DFT results

- alpha-cobalt (No. 194): PBEsol unit cell volume 20.66 Å³, number of atoms in the cell 2
- Al₃Cu (No. 221): EAM (force field) unit cell volume 62.25 Å³, number of atoms in the cell 4, volume per atom 15.56 Å³
- SnMoS4 (Imma): SevenNet-0 (machine-learned potential) unit cell volume 543.4 Å³, number of atoms in the cell 24, volume per atom 22.64 Å³
- simple cubic antimony: LDA unit cell volume 28.36 Å³, number of atoms in the cell 1
- CaB2Te4 (Cccm): HSE06 unit cell volume (Z = 4) 750.8 Å³
- AlCu (No. 156): EAM (force field) (remark: doubtful: it relaxed to a cell whose proportions differ from the given one's by over 8%) unit cell volume 86.09 Å³, number of formula units Z 3
- cubic zirconium carbide: PET-OMAD-S (machine-learned potential) unit cell volume (8 atoms) 101.7 Å³
- Pb₃S₂Se (No. 156): PBE unit cell volume (Z = 1) 219.4 Å³
- InB₃P₄ (No. 8): PBEsol unit cell volume (16 atoms) 230.0 Å³
- GeV₂O₆ (No. 58): r2SCAN unit cell volume 173.3 Å³, number of formula units Z 2
- LiCu₂VS₄ (No. 111): HSE06 unit cell volume (8 atoms) 176.7 Å³
- GaSbS₂ (No. 13): HSEsol unit cell volume (8 atoms) 168.5 Å³
- Ge₂SnC₃ (No. 156): r2SCAN unit cell volume 82.07 Å³, number of formula units Z 1, volume per atom 13.68 Å³
- Au₂SiP₂ (No. 63): r2SCAN unit cell volume (Z = 4) 393.1 Å³
- LiCu3ZrSe4 (P-43m): r2SCAN+rVV10 unit cell volume 192.6 Å³, number of formula units Z 1, volume per atom 21.40 Å³
- LiCaN (No. 189): r2SCAN unit cell volume 109.9 Å³, number of formula units Z 3
- MnV3O6 (P1): r2SCAN+U unit cell volume 103.4 Å³, number of formula units Z 1
- ordered Cd₀.₅Hg₀.₅Te (No. 156): PBEsol unit cell volume (4 atoms) 137.8 Å³
- InGa₃SbAs₃ (No. 156): PBEsol unit cell volume 204.2 Å³, number of formula units Z 1
- CdBe₃Te₄ (No. 25): PBEsol unit cell volume 197.3 Å³, number of formula units Z 1, volume per atom 24.66 Å³
- Au5Sn (R32): PBE unit cell volume (hexagonal axes, 18 atoms) 340.2 Å³
- Sc₃Pu(BO₃)₄ (No. 5): r2SCAN unit cell volume (40 atoms) 439.6 Å³
- wolframite indium tantalate: LDA unit cell volume 142.0 Å³, number of formula units Z 2
- simple cubic silicon: r2SCAN+D3(BJ) unit cell volume (1 atom) 15.78 Å³, volume per atom 15.78 Å³